First-principles data

compound	symmetry	system	theory	remark	result
Nb2Ru	P-3m1	-	MACE-MPA-0 (machine-learned potential)	-	lowest optical phonon at the zone centre (negative if imaginary) 143.9 cm⁻¹
orthorhombic Ag4Cu	Immm	-	PET-MAD-S 1.6 (machine-learned potential)	-	lowest optical phonon at the zone centre (negative if imaginary) 59.69 cm⁻¹
tetragonal Ba2AgMg4Al3	P-4m2	-	HSE06 hybrid DFT	-	lowest optical phonon at the zone centre (negative if imaginary) -46.96 cm⁻¹
Hf7Ir	I4/mmm	-	r2SCAN meta-GGA	-	lowest optical phonon at the zone centre (negative if imaginary) 58.09 cm⁻¹
orthorhombic Ag2GeTe3	Cmc21	-	PET-OMat-S (machine-learned potential)	-	lowest optical phonon at the zone centre (negative if imaginary) 18.25 cm⁻¹; mean lattice thermal conductivity at 300 K 0.731 W/(m K); mean lattice thermal conductivity at 300 K with a single isotope of each element 0.733 W/(m K)
cubic Ga4AsBi3	P-43m	-	HSE06 hybrid DFT	-	lowest optical phonon at the zone centre (negative if imaginary) 41.58 cm⁻¹
trigonal CuLuSe2	P3m1	-	r2SCAN meta-GGA	doubtful	lowest optical phonon at the zone centre (negative if imaginary) 36.83 cm⁻¹
orthorhombic HfNiSi2	Pmn21	-	PET-OMat-S (machine-learned potential)	-	lowest optical phonon at the zone centre (negative if imaginary) 78.79 cm⁻¹
Ta4WRe	P4/mmm	-	PET-OMat-S (machine-learned potential)	-	lowest optical phonon at the zone centre (negative if imaginary) 71.69 cm⁻¹
rhombohedral Pb4SSe2Te	R3m	at 6 GPa	DFT-LDA	-	lowest optical phonon at the zone centre (negative if imaginary) 49.47 cm⁻¹
orthorhombic NbRu5	Cmmm	-	r2SCAN meta-GGA	-	lowest optical phonon at the zone centre (negative if imaginary) 114.9 cm⁻¹
LaLuCu2O2Se2	P4mm	-	SevenNet-0 (machine-learned potential)	-	lowest optical phonon at the zone centre (negative if imaginary) 39.71 cm⁻¹
cubic Li2PtSn	F-43m	-	DFT (PBEsol)	-	lowest optical phonon at the zone centre (negative if imaginary) 137.0 cm⁻¹; electron-phonon coupling constant λ 0.416; electrons' mean free path at 300 K 10.74 nm
rhombohedral Hg5Se2Te3	R3m	ε_[1-100] = -0.75%, uniaxial	Stillinger-Weber (force field)	-	lowest optical phonon at the zone centre (negative if imaginary) 22.51 cm⁻¹
L10 NiFe	P4/mmm	+0.5% biaxial strain in the (110) plane	DFT (PBEsol)	-	lowest optical phonon at the zone centre (negative if imaginary) 209.1 cm⁻¹
NaLiCdO2	P3m1	-	r²SCAN+D4	-	lowest optical phonon at the zone centre (negative if imaginary) 120.8 cm⁻¹; mean electronic relative permittivity 3.864; long-wavelength refractive index (mean over directions) 1.966